{"formula": "Cd1 Li1 Yb1", "sg": "#187", "xc": "MACE-MPA-0 (machine-learned potential)", "cell volume (Z = 3) [Å³]": 230.1, "volume per atom [Å³]": 25.56}
{"formula": "C1 Zn3", "sg": "#166", "xc": "DFT-r2SCAN", "cell volume (hexagonal axes) [Å³]": 163.5, "number of formula units Z": 3}
{"formula": "Au2 Ga2 In1 Pb1", "sg": "#160", "xc": "r2SCAN+rVV10", "cell volume (hexagonal axes) [Å³]": 401.4, "number of atoms in the cell": 18}
{"formula": "Cd4 Mg2 S3 Se3", "sg": "#156", "xc": "PET-MAD-S 1.6 (machine-learned potential)", "cell volume (12 atoms) [Å³]": 314.4, "volume per atom [Å³]": 26.20}